[GAM] trigonal In5AlP4Sb2 in P3m1, #156, ε_[1-100] = -0.75%, uniaxial: lowest optical phonon frequency at Γ (imaginary shown as negative) = 26.18 cm^-1
[r²SCAN] CrCoP in P-62m: E_form = -0.54 eV/atom
[HSE] ScZr3In3, (0001)-oriented film, around 12 Å in thickness, indices relative to the ordered structure's axes: work function φ = 3.90 eV
[r2SCAN+U] triclinic SrCaCu(PO4)2 in P-1, #2: paramagnetic Curie temperature θ_p = -1.9 K
[HSE] orthorhombic Ca2TiO4 in Pnma, #62, interstitial Ca (remark: further charges may be stable): (2+/+) CTL above the VBM = 4.38 eV, (2+/+) CTL below the CBM = 1.45 eV, (+/0) CTL above the VBM = 5.56 eV, (+/0) CTL below the CBM = 0.27 eV
[r²SCAN] orthorhombic Hf3B3C in Cmcm, #63: E_form = -0.98 eV/atom
[r²SCAN] orthorhombic Al5O6(BO3) in Cmc21, #36: m_h* along c = 4.5 m_0, effective hole mass parallel to a = 19 m_0
[r²SCAN] tetragonal MgZrGa in I4/mmm, #139: ε_2^inter(3 eV) = 13, ε_2^inter(5 eV) = 12
[r²SCAN] orthorhombic TaNbB(001) in Cmcm, #63, top layer TaNbB, then TaNbB: work function φ = 3.63 eV
[r2SCAN+rVV10] CsNpTe2 in P63/mmc, 237Np Mössbauer spectrum: δ(Np) relative to NpAl2 = 25 mm/s
[rev-vdW-DF2] monoclinic Ga4SeS3 in C2/m, #12, C2/m atomic arrangement with 44% mixed pairs: atomic volume = 22.7 Å³ per atom
[r2SCAN+rVV10] triclinic S4I2O15 in P1, #1: hole effective mass m_h* at 24° from [100] = 3.8 m_0, hole effective mass m_h* at 19° to the [011] axis = 5.0 m_0, hole effective mass m_h* at 9° to the [11−1] axis = 7.5 m_0
[r²SCAN] monoclinic La11Co5In in C2/m, #12: avg. Bader charge (La) = 0.87 e, avg. Bader charge (Co) = -1.57 e, avg. Bader charge (In) = -1.68 e
[r2SCAN+rVV10] Y4Bi2AsTe in P2/m: ε_2^inter(3 eV) = 12, ε_2^inter(5 eV) = 9.8
[HSE] trigonal Fe2Co(10-10) in P-3m1, #164, 3.4 Å thin film: density of states within about 0.2 eV of the Fermi energy = 0.317 states/eV per atom, spin polarization around the Fermi energy = -25.88 %, largest local magnetic moment (spin contribution) = 3.275 μB
[HSE] tetragonal Zn3Al in P4/mmm, #123, Ni replacing Zn (next to 4 Al and 8 Zn), site fraction 1/24: density of states within about 0.4 eV of the Fermi energy = 0.245 states/eV per atom